Calculated properties

- potassium hexafluororuthenate(V) in R-3m: r2SCAN + spin-orbit coupling orbital moments (spins along c, F) 0.004 μB, orbital moments (spins along a, F) 0.004 μB